Simulation summary

1. Ca3 O12 Sm2 Tc3 in P-1, No. 2: DFT-HSE06 cell volume V (20 atoms) 247.2 Å³, volume per atom 12.36 Å³
2. Sc3GaN in Pm-3m: DFT-r2SCAN unit cell volume (5 atoms) 83.40 Å³
3. WMo2VSe8 in P3m1: rVV10 unit cell volume (12 atoms) 255.3 Å³
4. Al2 As3 Ga2 N1 in Pmm2, No. 25: DFT-HSE06 cell volume 153.5 Å³, number of atoms in the cell 8